Calculations on orthorhombic MgZr$_{3}$C (Cmcm, #63) with DFT (r2SCAN) yield a width of hyperbolic range of 0.00 eV and a mean interband ε2 from 800 to 2500 nm of 29.
With DFT (r2SCAN), we obtain for orthorhombic MgInSn$_{3}$ (Ama2, #40) a width of hyperbolic range of 0.00 eV and a mean interband ε2 from 800 to 2500 nm of 42.
With DFT (r2SCAN), we obtain for tetragonal ScZr$_{2}$In (P4/mmm, #123) a width of hyperbolic range of 0.00 eV and a mean interband ε2 from 800 to 2500 nm of 45.
Calculations on hexagonal vanadium (P6$_{3}$/mmc, #194) with DFT (r2SCAN) yield a width of hyperbolic range of 0.00 eV and a mean interband ε2 from 800 to 2500 nm of 59.